Formula & Space group & Method & Result \\
\hline
TaSiC$_{2}$ & P6$_{3}$mc & SevenNet-0 (machine-learned potential) & volume of the conventional unit cell 97.89 Å³; number of atoms in the cell 8 \\
InSiPSe & R3m & r2SCAN+rVV10 & volume of the conventional unit cell (hexagonal axes, 12 atoms) 294.2 Å³; volume per atom 24.52 Å³ \\
alpha-cristobalite GeO2 & P41212 & PET-MAD-S 1.6 (machine-learned potential) & volume of the conventional unit cell 176.4 Å³; number of atoms in the cell 12 \\
HfNCl & R-3m & r2SCAN+D4 & volume of the conventional unit cell (hexagonal axes) 308.9 Å³; number of formula units Z 6; volume per atom 17.16 Å³ \\